Crystal; Symmetry; Functional; Atomic volume [Å³ per atom]
cubic ZrSi53; F-43m; HSE; 20.4
tetragonal Ga2GeSe; I-42d; r²SCAN; 23.8